First-principles data

Q: What does HISS give for the (110) surface of Ti8AlSb2 (C2/m) (11.8 Å film)?
A: The work function is 3.61 eV.

Task: estimate the DFT-r2SCAN result for ZnPd3Sc4(0 0 1) surface (P4/mmm) (outermost layer Sc, subsurface Pd, Sc, Pd, Sc and Zn).
Answer: work function 3.56 eV

Task: estimate the r2SCAN+rVV10 result for Zr2HfO(1 1 3) surface (Pnna).
Answer: work function 3.79 eV

Task: estimate the DFT-r2SCAN result for Ni8Fe2Ge(1 0 0) surface (C2/m).
Answer: work function 4.66 eV

Task: estimate the DFT-r2SCAN result for SnRhCrO6(1 0 0) surface (P42nm) (outermost layer 3 O, subsurface CrRhSn).
Answer: work function 6.28 eV

Task: estimate the DFT-r2SCAN result for the (101) surface of Rh2NiGa3 (P4/mmm) (11.3 Å film).
Answer: work function 4.11 eV

Q: What does DFT-r2SCAN give for ScCaO2(1 1 0) surface (Fd-3m)?
A: The work function is 2.86 eV.

Task: estimate the DFT-r2SCAN result for the (001) surface of YCo2Ge2 (I4/mmm) (ending in Ge over 2 Co).
Answer: work function 4.72 eV